formula	symmetry	theory	result
rhombohedral LaInSn3Se5	R3m	DFT-r2SCAN	unit cell volume (hexagonal axes, Z = 3) 888.6 Å³
monoclinic InGaAlP3	Cm	DFT-r2SCAN	unit cell volume 264.4 Å³; number of atoms in the cell 12
hexagonal BiSF	P6_3mc	DFT-PBEsol	unit cell volume 127.3 Å³; number of atoms in the cell 6; volume per atom 21.22 Å³
triclinic BaSrB2S5	P1	DFT-r2SCAN	unit cell volume (Z = 1) 241.7 Å³
rhombohedral ordered GaP0.8Sb0.2	R3m	DFT-r2SCAN	unit cell volume (hexagonal axes, 30 atoms) 654.5 Å³
orthorhombic Sr4Se3Te	Pmmm	DFT-r2SCAN	unit cell volume 261.5 Å³; number of formula units Z 1
tetragonal NaCrTe	P4/nmm	DFT-r2SCAN	unit cell volume (Z = 2) 147.5 Å³
Mo6BC3	Amm2	DFT-PBEsol	unit cell volume (20 atoms) 217.9 Å³; volume per atom 10.90 Å³
SmAgF4	I41/amd	DFT-r2SCAN	unit cell volume (Z = 4) 356.2 Å³
tetragonal Ba5Cl2Br8	P4/n	DFT-PBE	unit cell volume 1126 Å³; number of formula units Z 2
orthorhombic NiHfS3	Pnma	r2SCAN+rVV10	unit cell volume (20 atoms) 371.2 Å³
orthorhombic Pb2MgSnS4	Pmm2	SevenNet-0 (machine-learned potential)	unit cell volume 195.3 Å³; number of atoms in the cell 8; volume per atom 24.42 Å³
cubic RuPtGaAl	F-43m	MACE-MPA-0 (machine-learned potential)	unit cell volume (Z = 4) 223.6 Å³; volume per atom 13.98 Å³
WAu	Pm-3m	DFT-PBE	unit cell volume 33.90 Å³; number of formula units Z 1
tetragonal TiTaN	P4/mmm	DFT (LDA)	unit cell volume 36.40 Å³; number of atoms in the cell 3; volume per atom 12.13 Å³
orthorhombic hafnium germanate	Cmmm	DFT-r2SCAN	unit cell volume 130.7 Å³; number of atoms in the cell 12
triclinic Sb2S7	P-1	r2SCAN+D3(BJ)	unit cell volume 474.0 Å³; number of atoms in the cell 18; volume per atom 26.33 Å³
tetragonal ZrIr2Pd	P4/mmm	DFT-PBEsol	unit cell volume (4 atoms) 61.31 Å³
HgGe6SiSbAs	Imm2	DFT-r2SCAN	unit cell volume 493.8 Å³; number of formula units Z 2; volume per atom 24.69 Å³
tetragonal Cr2SnBi4	P4/mmm	r2SCAN+rVV10	unit cell volume (7 atoms) 188.2 Å³
rock-salt NaBr	Fm-3m	DFT-r2SCAN	unit cell volume 210.6 Å³; number of atoms in the cell 8
rhombohedral strontium carbonate	R32	MS-PBEl	unit cell volume (hexagonal axes, Z = 3) 227.5 Å³
2H-WTe2	P63/mmc	rev-vdW-DF2	unit cell volume 152.8 Å³; number of atoms in the cell 6
monoclinic Ta2NbCN2	Cm	DFT-r2SCAN	unit cell volume 264.2 Å³; number of atoms in the cell 24